Simulation summary

Compound & Symmetry & Functional & Result \\
\hline
Sr2TiSnO6 & P4/mmm & MACE-MPA-0 (machine-learned potential) & cell volume 130.4 Å³; number of atoms in the cell 10 \\
Nb2Cr2C3 & C2/m & PBEsol & unit-cell volume (14 atoms) 150.1 Å³ \\
CsAuF6 & R-3 & r2SCAN & unit-cell volume (hexagonal axes) 428.9 Å³; number of atoms in the cell 24 \\
NiAs-type MnO & P6$_{3}$/mmc, no. 194 & r2SCAN+U & conventional cell volume 43.24 Å³; number of formula units Z 2; volume per atom 10.81 Å³ \\
WMoS$_{4}$ & P$\bar{6}$m2, no. 187 & SevenNet-0+D3(BJ) (machine-learned potential) & cell volume (6 atoms) 103.0 Å³; volume per atom 17.17 Å³ \\
MnPdHg & Cc, no. 9 & r2SCAN & unit-cell volume (Z = 4) 203.3 Å³; volume per atom 16.94 Å³ \\
Cd$_{2}$TiSnO$_{6}$ & R3, no. 146 & r2SCAN & volume of the unit cell (hexagonal axes, Z = 3) 376.0 Å³; volume per atom 12.53 Å³ \\
Bi$_{3}$As$_{5}$Te$_{6}$ & Pm, no. 6 & HSE06 & cell volume 414.9 Å³; number of formula units Z 1 \\